Calculated properties

At the r2SCAN+rVV10 level, the yttrium zirconium antimonide Y4ZrSb5 (I4/m, #87) shows a formation energy of -1.26 eV/atom.
At the SOGGA level, the Pd-Ni-Ag-Sn compound PdNi6Ag3Sn2 (P-3m1, #164) (remark: doubtful: it includes the strain energy of another functional's geometry) shows a formation energy of -0.03 eV/atom.
At the r2SCAN level, YOs3O9 (P21/m) shows a formation energy of -1.67 eV/atom.
At the r2SCAN level, Sc3GeN (Cmcm, #63) shows a formation energy of -1.30 eV/atom.
At the r2SCAN level, Sn5S4Se (I4/mmm) shows a formation energy of -0.41 eV/atom.
According to r2SCAN+SOC, the Pt-Zn-Ga compound Pt3ZnGa2 (P4/mmm, #123) (remark: doubtful: it includes the strain energy of another functional's geometry) has a formation energy of -0.51 eV/atom.
At the r2SCAN level, Ag2PO3F (C2/c, #15) shows a formation energy of -1.59 eV/atom.
At the LDA level, Ir4In3Sn3 (P2/m) (remark: doubtful: it includes the strain energy of another functional's geometry) shows a formation energy of -0.21 eV/atom.
According to SevenNet-0+D3(BJ) (machine-learned potential), NaSbOCl4 (C2/m, #12) has a formation energy of -1.23 eV/atom.
At the r2SCAN level, the Y-Mg-Zr compound Y4Mg5Zr (P4/mmm, #123) shows a formation energy of -0.06 eV/atom.
According to PET-OMat-S (machine-learned potential), the hafnium niobium nitride Hf3NbN4 (Fmmm, #69) has a formation energy of -1.62 eV/atom.
At the LDA level, the Mo-Ir-Rh compound Mo2IrRh (I4/mmm, #139) shows a formation energy of -0.28 eV/atom.
According to rev-vdW-DF2, the W-Bi compound WBi2 (I4/mcm, #140) has a formation energy of 0.76 eV/atom.
According to r2SCAN, Zr8FeIr3 (C222) has a formation energy of -0.55 eV/atom.
At the r2SCAN+U level, FrGdMo2O8 (P2/c) shows a formation energy of -2.52 eV/atom.
According to LDA, K3RbSeTe (R3m) has a formation energy of -1.17 eV/atom.
According to r2SCAN, Ti3Ag3Pt2 (R-3m) (2 + 2 superlattice) has a formation energy of -0.33 eV/atom.
At the r2SCAN level, the Ti-Cr-Ru compound Ti5CrRu6 (Immm, #71) shows a formation energy of -0.67 eV/atom.
According to r2SCAN, the Sr-La-Ni compound SrLaNi4 (F-43m, #216) has a formation energy of -0.08 eV/atom.
At the HSE06 level, CrGaBr2F (P4/mmm, #123) (FM) (remark: doubtful: it includes the strain energy of another functional's geometry) shows a formation energy of -1.37 eV/atom.
At the optB88-vdW level, the Ag-Au-Zn compound Ag3Au3Zn4 (C2/m, #12) (remark: doubtful: it includes the strain energy of another functional's geometry) shows a formation energy of -0.12 eV/atom.
At the r2SCAN level, the Cu-Ag-Be-Al compound Cu5AgBe3Al (P4mm, #99) shows a formation energy of -0.08 eV/atom.
At the HSE06 level, IrPt4 (I4/m) shows a formation energy of 0.05 eV/atom.
At the revTPSS level, the strontium lanthanum carbide SrLaC4 (I41/amd, #141) shows a formation energy of -0.17 eV/atom.